DFT results

CaGe3Se4 (Pm)
functional: r²SCAN
cell volume per atom: 24.8 Å^3/atom

Al4GeO8 (C2/m), interstitial H, in the growth that favours it most
functional: r2SCAN with HSE06 band edges
formation energy with the Fermi level at midgap: 0.89 eV

Ti$_6$Cd$_2$Cu (Fmmm, #69)
functional: GGA-PBEsol
remark: without LO-TO splitting
highest Γ-point phonon frequency: 281 cm^-1

SrFeSbO$_5$ (Pbam, #55)
functional: r2SCAN+U
shear modulus: 60 GPa
elastic modulus: 155 GPa

Ga5AlAs4Sb2 (Pmm2), neutral Sb vacancy (next to 2 Al and 2 Ga), 24-atom cell
functional: HSE06
calculated occupied-unoccupied gap: 0.000 eV

La$_2$CuInSe$_5$ (Pnma, #62)
functional: r²SCAN
hull distance: 0.0 meV/atom
cohesive energy (E$_{coh}$): 4.53 eV/atom
D$_{calc}$: 6.40 g/cm3

PrBr$_2$ (R3m, #160)
functional: r2SCAN+rVV10
effective density of states in the valence band at 300 K: 6.1e+18 cm^-3

Fm-3m TaC(100) on Pm-3m HoRh(110)
functional: r2SCAN+rVV10
ideal work of separation (W$_{sep}$): 2.38 J/m²
smallest cross-interface atomic separation: 2.08 Å
interfacial contact potential: -0.09 eV

Pb$_3$Hg$_2$ZnS$_6$ (P3m1, #156)
functional: PET-OMAD-S (machine-learned potential)
cell volume per atom: 28.1 Å^3/atom

Fe3Rh (P4/mmm)
functional: r²SCAN
heat of formation: -0.15 eV/atom

ThRh$_3$ (Pm-3m, #221)
functional: BEEF-vdW
magnetic moment per atom: 0.00 μB per atom

monoclinic BiO$_2$(100)/hexagonal perovskite Ba$_5$Nb$_4$O$_{15}$(0001) junction
functional: r2SCAN+rVV10
ideal work of separation (W$_{sep}$): 1.11 J/m²
smallest cross-interface atomic separation: 2.13 Å
interfacial dipole: 0.14 eV

Na$_3$Sr$_3$GaAs$_4$ (P6$_3$mc, #186)
functional: r2SCAN+rVV10
average Bader volume of Na: 11.4 Å^3
average Bader volume of Sr: 20.4 Å^3
average Bader volume of Ga: 16.1 Å^3
average Bader volume of As: 46.2 Å^3

alpha-tungsten monoboride, temperature: 600 K
functional: r²SCAN
median phonon mean free path for heat conduction: 37 nm
median heat-carrier speed: 3.1 km s⁻¹
median lifetime of the phonons responsible for heat conduction: 12 ps

Ba$_4$Nb$_2$TeO$_{12}$ (R3m, #160), substitutional Dy impurity at the Ba site, 3a (0, 0, 0), allowed μ$_i$ giving the lowest defect ΔH$_f$
functional: r2SCAN with HSE06 band edges
formation energy at the VBM for charge state +1: -1.28 eV
formation energy at the VBM for charge state 0: 2.05 eV
formation energy at the VBM for charge state -1: 4.20 eV

HgGe(PO4)2 (C2/m)
functional: r²SCAN
effective mass of holes at an angle of 6° to [101]: 1.0 mₑ
hole effective mass along the b axis: 1.4 mₑ
effective mass of holes at an angle of 2° to [10−1]: 6.1 mₑ

tetragonal thallium indium diselenide (I4/mcm, #140)
functional: rVV10
compression modulus: 29 GPa

EuCuOSe (P4/nmm)
functional: r²SCAN
shear modulus: 31.1 GPa
elastic modulus: 79.5 GPa
ν: 0.28
D$_{calc}$: 7.34 g/cm3
hydrostatic bulk modulus: 57.3 GPa
universal elastic anisotropy (A$_U$): 0.74

UHSBr (R3m, #160)
functional: r2SCAN+rVV10
E$_{exfol}$: 18.4 meV/Å^2
energy of exfoliation: 58 meV/atom
exfoliation energy E$_{exf}$ referenced to a more stable stacking sequence: 18.8 meV/Å^2
vacuum level shift ΔE$_{vac}$ across the layer: 1.14 eV
net magnetic moment of the monolayer: 2 μB per formula unit

β-copper gallium oxide
functional: r²SCAN
mean onsite force constant of the copper atoms: 75 N/m
mean onsite force constant of the gallium atoms: 341 N/m
mean onsite force constant of the oxygen atoms: 225 N/m

C$_5$H$_3$Ag$_2$N$_2$O$_5$V (P-1, #2)
functional: r2SCAN+rVV10
average electron effective mass: 9.40 mₑ

GaAl$_2$As$_3$ (Pm, #6), neutral Al on the As site (site 6 of 6), 24 atoms per supercell
functional: HSE06
remark: doubtful: the moment doesn't fit the electron count, so bands are partly filled on this k-mesh
calculated widest gap in the density of states around E$_F$: 0.472 eV
calculated occupied-unoccupied gap: 0.000 eV
cell spin magnetic moment: 0.500 μ_B
largest local magnetic moment (spin contribution): 0.060 μ_B

Bi$_4$MgO$_8$ (P1, #1)
functional: r2SCAN + SOC
VB spin splitting: 32 meV
conduction-band spin splitting: 36 meV

(11-20)-oriented ordered Ba$_2$Si$_{0.5}$Ge$_{0.5}$ surface (R-3m, #166), 8.3-Å-thick slab
functional: r²SCAN
calculated band-gap energy: 0.00 eV

Sc$_4$Pd$_2$PtAg (R-3m, #166)
functional: r²SCAN
first-neighbor distance r(Sc–Pt): 2.80 Å
first-neighbor distance r(Sc–Pd): 2.84 Å
first-neighbor distance r(Sc–Ag): 2.90 Å

Nb$_2$Se$_9$ (P-1, #2), substitutional N impurity at the Se site, 2i site at (0.08, 0.84, 0.17), under the growth conditions most favorable for the defect
functional: r2SCAN+rVV10 with HSE06 band edges
formation energy with the Fermi level at midgap: 2.78 eV

ordered CdSe$_{0.6}$Te$_{0.4}$ (R3m, #160), -1.5% [0001] uniaxial strain
functional: MACE-MPA-0 (machine-learned potential)
min. optical phonon freq. at Γ (imag. as negative): 21.32 cm^-1

DyInO3 (Pnma)
functional: r²SCAN
heat of formation: -2.84 eV/atom

TiCo$_3$H (Pm-3m, #221)
functional: r²SCAN
calculated band-gap energy: 0.00 eV

K2PbThTe4 (P2/m)
functional: r2SCAN+rVV10
average Bader volume of K: 22.7 Å^3
average Bader volume of Pb: 27.7 Å^3
average Bader volume of Th: 24.4 Å^3
average Bader volume of Te: 50.7 Å^3

KNaNb2O6 (Pmm2)
functional: AM05
remark: doubtful: it includes the strain energy of another functional's geometry
heat of formation: -2.48 eV/atom

wurtzite GaN (P63mc), Sn on Ga's site, in the growth that favours it most
functional: r2SCAN with HSE06 band edges
remark: further charges may be stable
formation energy with the Fermi level at midgap: 1.31 eV